Computed values

formula, space group, theory, remark, result, measured
ordered CaMg0.8Zn0.2, No. 123, DFT (r2SCAN), -, energy above the convex hull 26 meV per atom; cohesion energy 1.98 eV/atom; DOS at the Fermi level 0.74 per eV per atom; bare linear specific-heat coefficient γ_b 3.50 mJ/(mol K²); density 2.02 g/cc, -
CoNi2Pt3Al6, Pm, PBEsol+DMFT, -, linear specific heat coefficient γ 18.19 mJ/(mol K²), -
NiZn7, Fm-3m, DFT (r2SCAN), -, energy above the convex hull 75 meV per atom; cohesion energy 1.93 eV/atom; DOS at the Fermi level 0.21 per eV per atom; bare linear specific-heat coefficient γ_b 3.92 mJ/(mol K²); density 8.10 g/cc, -
YCuSn, No. 194, DFT (r2SCAN), -, energy above the convex hull 50 meV per atom; cohesion energy 4.39 eV/atom; DOS at the Fermi level 0.28 per eV per atom; bare linear specific-heat coefficient γ_b 1.98 mJ/(mol K²); density 6.86 g/cc; DFT+SOC formation energy -0.633 eV/atom, -
BaMg2Sb2, No. 139, r2SCAN+rVV10, -, S_vib(50 K) 35.5 J/(mol K); S_vib(100 K) 84.5 J/(mol K); S_vib(200 K) 155.0 J/(mol K); S_vib(298 K) 201.0 J/(mol K); S_vib(600 K) 286.0 J/(mol K); S_vib(1000 K) 349.0 J/(mol K), -
CaFeCoC2, No. 119, DFT (r2SCAN), -, energy above the convex hull 213 meV per atom; cohesion energy 5.35 eV/atom; DOS at the Fermi level 0.40 per eV per atom; bare linear specific-heat coefficient γ_b 4.75 mJ/(mol K²); density 5.17 g/cc, -
orthorhombic LuAP (LuAlO3), -, "r2SCAN, harmonic, at constant volume", -, isochoric heat capacity at 298 K from r2SCAN harmonic lattice dynamics 90.0 J/(mol K), -
arsenic trioxide (As2O3), No. 4, r2SCAN+rVV10, -, S_vib(50 K) 16.0 J/(mol K); S_vib(100 K) 39.0 J/(mol K); S_vib(200 K) 80.5 J/(mol K); S_vib(298 K) 114.5 J/(mol K); S_vib(600 K) 189.0 J/(mol K); S_vib(1000 K) 249.5 J/(mol K), As2O3 (phase not stated): standard entropy 107 J/(mol K) (298 K)
TaNb2Mo, No. 139, DFT (r2SCAN), -, energy above the convex hull 21 meV per atom; cohesion energy 6.69 eV/atom; DOS at the Fermi level 1.07 per eV per atom; bare linear specific-heat coefficient γ_b 10.12 mJ/(mol K²); density 11.09 g/cc; DFT+SOC formation energy -0.083 eV/atom, -
Sc8Sn, I4/mmm, DFT (r2SCAN), -, energy above the convex hull 66 meV per atom; cohesion energy 4.10 eV/atom; DOS at the Fermi level 1.19 per eV per atom; bare linear specific-heat coefficient γ_b 25.29 mJ/(mol K²); density 3.64 g/cc; DFT+SOC formation energy -0.161 eV/atom, -
MgZn3O4, Pmn21, DFT (r2SCAN), -, volume V at T = 300 K 11.91 Å3/atom; theoretical density at a temperature of 300 K 4.96 g/cc; static bulk modulus 143 GPa; incompressibility at 0 K 139 GPa; incompressibility at 300 K 139 GPa; isobaric heat capacity at 300 K 156.8 J/(mol K), -
Se0.48Te0.32Ge0.2 glass, -, r2SCAN+rVV10, a learned potential made the glass, vibrational contribution to the entropy at 300 K 5.30 k_B per atom; E_ZPE 24.3 meV per atom, -